Task: estimate the r²SCAN+rVV10 result for a neutral B interstitial in YNiGe (Pnma) (24-atom cell).
Answer: electronic density of states near the Fermi level (within about 0.4 eV) 0.460 states/eV per atom

Task: estimate the r2SCAN result for CaAcOsO<sub>6</sub> (calcium actinium osmium oxide) (P312).
Answer: worst-axis ρ<sub>0λ</sub> 70.5 ×10⁻¹⁶ Ω m² and spin polarisation of the current 100 %

Q: What does LAK give for Mg6S2SeTe3 (P3m1)?
A: The calculated direct band gap is 2.380 eV.

Task: estimate the r2SCAN result for Cu5Ga3 (Cmmm).
Answer: density of states at the Fermi level 0.27 per eV per atom